Calculated properties

When InGaTe2 [P3m1] (+2.4% biaxial strain in the (0001) plane, other dimensions held) is calculated with PET-OMat-S+D3(BJ) (machine-learned potential), the lowest optical phonon at the zone centre (negative if imaginary) is 17.67 cm⁻¹.

When ScNbCo2Bi2 [Pmn21] (at 600 K) is calculated with DFT (r2SCAN), the lattice thermal conductivity is 5.2 W/(m K), the isotopically pure lattice thermal conductivity is 5.2 W/(m K), the lattice thermal conductivity in 100 nm grains is 3.7 W/(m K), the lattice thermal diffusivity is 2.4 mm²/s, the isochoric heat capacity is 2.15 MJ/(m³ K) and the heat capacity weighted anharmonic linewidth percent of frequency is 1.2.

We ran DFT (PBEsol) on orthorhombic Sn₂AlIn₂Mg [Ibam] (remark: doubtful) and found that its density of states within about 0.4 eV of the Fermi level is 0.348 states/eV per atom.

We ran DFT (r2SCAN) on orthorhombic Pu₂PdKS₄ [Cmcm] and found that its calculated band gap is 0.0 eV.

When rhombohedral PbSrNa₂Cl₆ [R3] is calculated with r²SCAN+rVV10 shifted to the HSE06 gap, the refractive index at 589 nm (across c) is 1.79 and the refractive index at 589 nm (along c) is 1.77.

When triclinic In₂SiSeS₂ [P1̄] is calculated with r²SCAN+rVV10, the shear modulus is 9.6 GPa, the Young's modulus is 24.7 GPa, the Poisson ratio is 0.29, the density is 4.30 g/cm³, the hydrostatic bulk modulus is 19.4 GPa and the universal anisotropy index is 2.8.

When VCoRhGe [I-4m2] is calculated with DFT (r2SCAN), the nearest neighbours (Co–Ge) is 2.59 Å, the nearest neighbours (V–Co) is 2.59 Å and the nearest neighbours (V–Rh) is 2.59 Å.

When Sn3Ge12Pb [P3m1] (-0.5% uniaxial strain along [11-20]) is calculated with DFT (r2SCAN), the mean transverse strain is 0.139 %.

We ran r²SCAN+rVV10 shifted to the HSE06 gap on tetragonal ErKTe₄ [P4/nbm] (remark: 4f levels left out) and found that its calculated onset above band gap is 1.26 eV, its onset of direct absorption at 10 per μm is 1.95 eV, its direct absorption at 589 nm is 15 per μm and its efficiency of an ideal solar cell 0.5 μm thick by direct absorption is 5.2 %.

When Sc4PtIn12 [Im-3m] is calculated with DFT (r2SCAN), the formation energy is -0.4 eV/atom.

We ran DFT (r2SCAN) on β-magnesium molybdate [C2/m] (at T = 300 K) and found that its median speed (heat carriers) is 2.8 km/s.

We ran HSE06 + spin-orbit coupling on negative charge carriers (e⁻) in monoclinic InLaGeS₄ [P2₁] and found that its Seebeck coefficient at 300 K (doping 1e+18 per cm³) is -546 μV/K, its Seebeck coefficient at 300 K (doping 1e+19 per cm³) is -352 μV/K, its Seebeck coefficient at 300 K (doping 1e+20 per cm³) is -178 μV/K and its Seebeck coefficient at 300 K (doping 1e+21 per cm³) is -39 μV/K.